Calculated properties

When tetragonal Br5ClCrCs2 in I4mm, #107 is calculated with SOGGA, the unit cell volume is 560.7 Å³, the number of atoms in the cell is 18 and the volume per atom is 31.15 Å³.

When triclinic BCeCsF2O3 in P-1, #2 is calculated with r2SCAN+rVV10, the unit cell volume (16 atoms) is 286.9 Å³.

We ran HSEsol on monoclinic BaCd16Mg7S8Se16 in Pm, #6 and found that its unit cell volume (48 atoms) is 1277 Å³.

We ran HSE06+D3 on trigonal gallium aluminum selenide (GaAlSe2) in P-3m1, #164 and found that its unit cell volume is 189.5 Å³ and its number of formula units Z is 2.

When LiMg2Ga2AlTe5 in Cmcm is calculated with r2SCAN+rVV10, the unit cell volume (Z = 8) is 2705 Å³.

We ran BEEF-vdW on orthorhombic lead tin sulfide (Pb2SnS3) in Immm, #71 and found that its unit cell volume (12 atoms) is 325.5 Å³ and its volume per atom is 27.13 Å³.

When orthorhombic BCFe2Y2 in Imma, #74 is calculated with PET-OMat-S (machine-learned potential), the unit cell volume is 372.7 Å³, the number of formula units Z is 4 and the volume per atom is 15.53 Å³.

When orthorhombic manganese cobalt copper germanide (MnCoCuGe2) in Pmma, #51 is calculated with r2SCAN, the unit cell volume (10 atoms) is 135.0 Å³.